| crystal | symmetry | functional | remark | result |
|---|---|---|---|---|
| K$_{3}$BAs$_{2}$ | C2/c, No. 15 | r²SCAN+D3(BJ)-ATM | - | cell volume V (Z = 4) 726.6 Å³; volume per atom 30.28 Å³ |
| NaBrF$_{2}$ | R$\bar{3}$m, No. 166 | SOGGA | - | volume of the unit cell (hexagonal axes, Z = 3) 218.1 Å³; volume per atom 18.18 Å³ |
| cubic calcium ruthenium trioxide | - | GGA-PBEsol | - | volume of the unit cell (5 atoms) 57.90 Å³; volume per atom 11.58 Å³ |
| SrGeN$_{2}$ | I$\bar{4}$2d, No. 122 | GGA-PBEsol | - | unit cell volume (Z = 4) 226.6 Å³ |
| Ga2Ti2V2N3 | P-3m1 | r²SCAN | - | unit cell volume 101.4 Å³; number of atoms in the cell 9; volume per atom 11.27 Å³ |
| zinc selenide (ZnSe) | P4/nmm, No. 129 | LDA | doubtful: it relaxed to a cell whose proportions differ from the given one's by over 8% | unit cell volume (Z = 2) 77.98 Å³; volume per atom 19.50 Å³ |
| iridium tantalum niobium oxide (IrTaNbO$_{7}$) | P1, No. 1 | r²SCAN+rVV10 | - | cell volume 230.8 Å³; number of formula units Z 2 |
| francium yttrium oxide (FrYO$_{2}$) | P6$_{3}$/mmc, No. 194 | r²SCAN+D3(BJ)-ATM | - | unit cell volume (8 atoms) 152.7 Å³ |